Compound & Symmetry & Case & Method & Result \\
\hline
double perovskite La₂MgGeO₆ & - & Te replacing Mg, site fraction 1/4 & DD-r²SCANH & calculated maximum gap around the Fermi energy 3.692 eV; calculated ε(lowest unoccupied) − ε(highest occupied) 3.692 eV \\
Zn₂La₄O (1 0 3) & #139 & - & r2SCAN & surface energy per unit area 0.90 J m-2 \\
Al₂NiY & #63 & - & r2SCAN & electronic DOS at the Fermi energy 0.38 per eV per atom \\
ordered In₀.₂₅Ga₀.₇₅N & #8 & p-type carriers & HSE06 + spin-orbit coupling & maximum PF/τ at 300 K with a Seebeck coefficient of at least 100 μV/K in magnitude 8.7 ×10¹⁰ W/(m K² s) \\
Ag₂Pd₄Sr & #139 & - & r2SCAN & imaginary part of the interband dielectric function at 3 eV 12; imaginary part of the interband dielectric function at 5 eV 4.3 \\
InTaSe2 & P-6m2 & - & r2SCAN & volumetric mass density 7.89 g/cc; energy relative to the most stable decomposition products -13 meV atom⁻¹; crystal binding energy relative to isolated atoms 4.60 eV atom⁻¹; DOS at EF 0.39 per eV per atom \\
Ag host with Ti solute at T = 450 K & - & - & r2SCAN & free energy change per solute atom on segregation from the bulk to grain boundaries -0.051 eV; minimum segregation energy -0.080 eV; ΔV per solute atom 0.400 Å³ \\
MnIn12 & Im-3 & - & PBEsol & reflectance at 589 nm 83.54 %; refractive index at 589 nm 1.821; k (589 nm) 6.024; refractive index at 193 nm 0.206; k (193 nm) 1.867 \\